rhombohedral Dy2GeCl2 in R-3m | DEVSIM, from AMSET on HSE06's bands (remark: with a gap too narrow to bar tunnelling) | on-state current of the n-type transistor 552 μA/μm